According to RPBE, a (112)-oriented surface of AcPtGa3 (I4mm, No. 107) has a DFT-RPBE adsorption energy E_ads of H of -0.06 eV, a ΔE_ads(OH) at the RPBE level of -0.72 eV and a H adsorption energy minus OH adsorption energy (RPBE) of 0.66 eV.

According to RPBE, a (001)-oriented surface of Ta3Au (P4/nmm, No. 129) (slab: large) has a DFT-RPBE adsorption energy E_ads of H of 0.15 eV.

According to RPBE, a (0001)-oriented surface of Ti3VC2Sb2 (P3m1, No. 156) has a DFT-RPBE adsorption energy E_ads of H of -0.71 eV, a DFT-RPBE adsorption energy E_ads of O of -1.57 eV and a RPBE adsorption energy of H relative to that of O of 0.86 eV.

At the RPBE level, a (111)-oriented surface of FeRh7 (Fm-3m, No. 225) shows a DFT-RPBE adsorption energy E_ads of H of -0.51 eV, a DFT-RPBE adsorption energy E_ads of S of -2.229 eV and a RPBE adsorption energy of H relative to that of S of 1.72 eV.